First-principles data

Within r²SCAN+rVV10, VPS4 (No. 12) is found to have an E_above_hull of 0.0 meV/atom, a cohesive energy of 4.14 eV/atom and a theoretical density of 2.83 g/cm3.
PdIr5V2 (No. 38) was studied in r2SCAN meta-GGA, where its CIELAB lightness equals 85, its CIE a* equals 0.00, its colour coordinate b* equals -2 and its chroma C* equals 2.
Within r²SCAN+rVV10 with HSE06 band edges, SiC(110) (F-43m) on KAs(001) (P2_12_12_1) is found to have a VBO (SiC − KAs) of -1.65 eV and a CBO (SiC − KAs) of -0.776 eV.
Within r2SCAN meta-GGA, the (010) surface of BaInGa (C2/m) (ending in BaInGa over BaInGa) is found to have a WF of 3.07 eV.